Task: estimate the r2SCAN with the gap of HSE06, with independent particles result for strontium magnesium tantalate (P3̄m1, No. 164).
Answer: highest principal refractive index at 450 nm 2.05